DFT results

monoclinic silver tetrachloroaurate (AgAuCl4) [C2/c]
functional: r2SCAN+rVV10 shifted to the HSE06 gap
refractive index in the long-wavelength limit: 2.18
high-frequency dielectric constant ε∞: 4.77
optical constant n at 589 nm: 2.46
Δn(λ → ∞): 0.355
Δn at 589 nm: 0.637
energy at which direct absorption first reaches 1 per micrometre: 2.19 eV

Bi2AuPuO8 [P-1]
functional: r2SCAN+U
magnetic polarization J: 0.065 T

monoclinic Si3O6Se [Cm]
functional: G₀W₀@r2SCAN
theoretical Eg,dir − Eg (G0W0, no excitonic effects): 0.00 eV

orthorhombic K2LiVSe4 [Fddd]
functional: hybrid DFT (HSE06)
theoretical Eg^dir: 2.03 eV
theoretical band gap with SOC: 2.01 eV

Ba3Cu4As4 [C2/m]
functional: DFT (r2SCAN)
resistivity × MFP, worst axis: 444 ×10⁻¹⁶ Ω m²

tetragonal Ba3Bi2O7 [I4/mmm], (103) slab, terminated by a half layer of O over Ba
functional: DFT (r2SCAN)
change in distance of the outermost O atoms from the slab midplane on relaxation: -0.61 Å

LaIrIn2 [Cmcm], dilute Mn solute
functional: DFT (r2SCAN)
remark: it replaces In
enthalpy of dissolution per solute atom at saturation: 0.20 eV
volume change: -4.6 Å³ per solute atom
magnetic moment of the solute atom: 4.1 μB

monoclinic BaAgInTe3 [P21/m]
functional: r2SCAN+rVV10
K0: 35 GPa

zinc-blende indium monophosphide [F-43m], Ge replacing P
functional: r2SCAN+rVV10 with HSE06 band edges
remark: further charges may be stable
unpaired electron number in the q = 0 state: 1
unpaired electron number in the q = -1 state: 0.00

triclinic CuGeF6 [P-1], (10-1) slab, terminated by F over 2 F
functional: DFT (r2SCAN)
on-site magnetic moment μ of the outermost Cu atoms: 0.79 μB

amorphous Te-S-Ge-As (37 at.% S, 18 at.% Ge and 5 at.% As, balance Te)
functional: r2SCAN+rVV10
remark: a learned potential made the glass; the alloy has partly unmixed
harmonic specific heat at 500 K: 0.304 J g⁻¹ K⁻¹
harmonic specific heat at 600 K: 0.307 J g⁻¹ K⁻¹

monoclinic Ag2Al2STeSe2 [C2], biaxial ε∥ = +1%, (001) plane
functional: DFT (r2SCAN)
static k value: 8.8

orthorhombic Ca2VO4Cl [Pbcm], self-trapped electron polaron
functional: DFT (r2SCAN)
energy gain of the trapped state over the delocalized state: 1.01 eV
level position below the CBM: 2.10 eV
energy cost of the lattice distortion: 1.09 eV
hopping barrier: 0.33 eV

trigonal Co2Al2Si [P-3m1]
functional: DFT (r2SCAN)
plasma energy ħω_p: 5.0 eV
Fermi velocity vF (rms): 0.46 ×10⁶ m/s
electron–phonon coupling-weighted log-average phonon energy ħω_log: 27 meV
root-mean-square phonon energy ħω_2 weighted by electron–phonon coupling: 30 meV
λ⟨(ħω)²⟩: 230 meV²
phonon energy at which the cumulative electron-phonon coupling λ(ω) reaches half its total: 28 meV

RbCN [Pmmn]
functional: DFT (PBEsol)
isotropic aggregate VS: 1.343 km s⁻¹
Debye temperature (elastic): 152.8 K

HoRh(110) [Pm-3m] deposited on 4H SiC(10-10)
functional: r2SCAN+rVV10
remark: this method failed a lab check: work of separation
work of separation W_sep: 3.32 J m⁻²